Calculated properties

Compound; Symmetry; System; Theory; Result
monoclinic ScCr6GaGe5; Pm; -; DFT-r2SCAN; "atomization energy per atom 3.80 eV per atom; N(E_F) 0.30 per eV per atom; unrenormalized Sommerfeld coefficient γ_0 9.2 mJ/(mol K²); theoretical density 6.60 g/cm3"
NiPt3; P4/nmm; -; PBEsol+DMFT; Sommerfeld coefficient γ 22.264 mJ/(mol K²)
monoclinic La4CoPd; C2/c; -; DFT-r2SCAN; "convex hull distance ΔE_hull 51 meV atom⁻¹; atomization energy per atom 4.36 eV per atom; N(E_F) 0.88 per eV per atom; unrenormalized Sommerfeld coefficient γ_0 12.36 mJ/(mol K²); theoretical density 6.97 g/cm3"
hexagonal ErCuO2; P63/mmc; -; r2SCAN+U, harmonic, at constant volume; harmonic isochoric heat capacity at 298 K from r2SCAN with a Hubbard U correction 81.2 J/(mol K)
Cu3Rh3Se8; R-3m; -; DFT-r2SCAN; "convex hull distance ΔE_hull 29 meV atom⁻¹; atomization energy per atom 3.83 eV per atom; N(E_F) 0.80 per eV per atom; unrenormalized Sommerfeld coefficient γ_0 26.3 mJ/(mol K²); theoretical density 6.88 g/cm3"
YTiAl4; F-43m; on the lattice of YScAl4; PBEsol+DMFT; Sommerfeld coefficient γ 7.218 mJ/(mol K²)
monoclinic Cr2Co3H6; C2/m; double counting: fixed, bands: r2scan, kelvin: 600; r2SCAN+DMFT at 600 K with a fixed double counting; "minimum of the magnetic-ion character at the VBM and at the CBM (DMFT, 0 if gapless or if the gap is set by a wide band) 0.00 %; electronic heat capacity coefficient by DMFT 85 mJ/(mol K²)"
hexagonal YNi2Pt3; P6/mmm; -; DFT-r2SCAN; "convex hull distance ΔE_hull 65 meV atom⁻¹; atomization energy per atom 5.72 eV per atom; N(E_F) 0.83 per eV per atom; unrenormalized Sommerfeld coefficient γ_0 11.76 mJ/(mol K²); theoretical density 13.53 g/cm3; E_form (SOC) -0.639 eV per atom"
BaLaGaO4; P212121; -; r2SCAN, quasi-harmonic to first order, at constant pressure, with the electrons' part, if any; heat capacity at constant pressure at 300 K (r2SCAN) 147.7 J/(mol K)
tetragonal Hf2ZrNb; P4/mmm; -; DFT-r2SCAN; "convex hull distance ΔE_hull 126 meV atom⁻¹; atomization energy per atom 6.10 eV per atom; N(E_F) 1.42 per eV per atom; unrenormalized Sommerfeld coefficient γ_0 13.40 mJ/(mol K²); theoretical density 10.48 g/cm3; E_form (SOC) 0.110 eV per atom"
Zn2GaO3(NO3); P21/c; -; PET-MAD, harmonic, on a structure that the potential relaxed and DFT didn't; "MLIP ratio of the top to the bottom of the first phonon gap (1 if gapless) 1.22; zero-point energy from a machine-learned potential 81.2 meV atom⁻¹; vibrational entropy at 298 K from a machine-learning potential 208 J/(mol K)"
monoclinic Ca2Pt2Al3; C2/m; -; DFT-r2SCAN; "convex hull distance ΔE_hull 10 meV atom⁻¹; atomization energy per atom 4.72 eV per atom; N(E_F) 0.32 per eV per atom; unrenormalized Sommerfeld coefficient γ_0 5.32 mJ/(mol K²); theoretical density 6.48 g/cm3; E_form (SOC) -0.957 eV per atom"